DFT results

Within DFT (r2SCAN), MgScAlO4 in P2/m is found to have a unit cell volume (Z = 2) of 150.1 Å³. Within r2SCAN+rVV10, ilmenite-type NiMnO3 in R-3 is found to have a unit cell volume (hexagonal axes) of 276.9 Å³, a number of atoms in the cell of 30 and a volume per atom of 9.230 Å³.